r²SCAN+U+rVV10 gives CdMnSnCl6 [P-31c] a magnitude of the spin contribution to the manganese magnetic moment in the presence of SOC of 4.49 μ_B.
r²SCAN+rVV10 gives EuAgSb [P63/mmc] a magnitude of the spin contribution to the europium magnetic moment in the presence of SOC of 6.86 μ_B and a total spin mag. moment incl. SO coupling of 6.98 μB per formula unit.
DFT-r2SCAN gives RbAcCuO3 [No. 12] a magnitude of the spin contribution to the copper magnetic moment in the presence of SOC of 0.44 μ_B.
r²SCAN+U+rVV10 gives PbCuMn2Cl8 [No. 65] a magnitude of the spin contribution to the copper magnetic moment in the presence of SOC of 0.55 μ_B and a magnitude of the spin contribution to the manganese magnetic moment in the presence of SOC of 4.44 μ_B.